Computed values

Formula & Symmetry & Case & Functional & Result \\
\hline
ordered Mg$_{0.8}$Cd$_{0.2}$Te & P3m1, #156 & Ag on the Cd site (Ag$_\text{Cd}$) & the study of a defect (r²SCAN+rVV10, against HSE06's band edges, with one trapped carrier's self-interaction removed) & defect formation energy at mid-gap under the most favorable growth conditions 0.21 eV \\
ilmenite O$_3$SnTi & - & H interstitial defect (H$_\text{i}$) & the study of a defect (r²SCAN+rVV10, against HSE06's band edges) & defect formation energy at mid-gap under the most favorable growth conditions 1.25 eV \\
B3 MgSe & - & Ga on the Mg site (Ga$_\text{Mg}$) & the study of a defect (r²SCAN+rVV10, against HSE06's band edges, with one trapped carrier's self-interaction removed) & defect formation energy at mid-gap under the most favorable growth conditions 0.14 eV \\
yttrium gallium garnet (Ga$_5$O$_{12}$Y$_3$) & - & O interstitial (O$_\text{i}$) & the study of a defect (r²SCAN, against HSE06's band edges) & defect formation energy at mid-gap under the most favorable growth conditions 3.11 eV; ΔE$_f$ of the interstitial (E$_F$ at mid-gap, μ of the pure element) 2.01 eV \\